Computed values

When Rb2CdSnS4 in I-42m is calculated with r2SCAN, on the structure from HSEsol, the electronic permittivity in r2SCAN is 4.37. When SrCa3Ag in Pm-3m is calculated with GGA-PBEsol, the volume is 39.5 Å³ per atom. When rock salt yttrium nitride is calculated with r²SCAN, the mean linear thermal expansion (100 K) is 4.1 ppm/K, the mean linear thermal expansion (200 K) is 7.2 ppm/K, the mean linear thermal expansion (300 K) is 8.5 ppm/K, the mean linear thermal expansion (400 K) is 9.0 ppm/K, the mean linear thermal expansion (500 K) is 9.3 ppm/K and the mean linear thermal expansion (700 K) is 9.6 ppm/K. We ran r²SCAN on RbCoRhSe3 in P21/m and found that its electron mass (at 4° from [101]) is 1.4 m_e, its electron mass (along b) is 7.0 m_e and its electron mass (at 4° from [10−1]) is 16 m_e. When a film of MnPt(001) [P4/mmm] on CuAu3(100) [Pm-3m] is calculated with r2SCAN+rVV10, the work of separation is 3.96 J/m², the shortest distance across is 2.69 Å and the contact potential is -0.50 eV. We ran r²SCAN on HfNbCAl in P63mc and found that its formation energy is -0.72 eV per atom. When chalcopyrite GaAlAs2 in I-42d is calculated with r2SCAN+rVV10, the density is 4.52 g/cm³, the energy above competing phases is 4 meV/atom and the cohesive energy is 3.74 eV/atom. When a Si_Zr-Ta_Zr pair in monoclinic zirconia is calculated with PBE0, the binding energy (positive if they attract) (Si_Zr(+1) + Ta_Zr(+1) → Si_Zr–Ta_Zr(+2)) is 0.12 eV, the binding energy (positive if they attract) (Si_Zr(0) + Ta_Zr(+1) → Si_Zr–Ta_Zr(+1)) is 0.33 eV and the binding energy (positive if they attract) (Si_Zr(-1) + Ta_Zr(0) → Si_Zr–Ta_Zr(-1)) is 0.23 eV.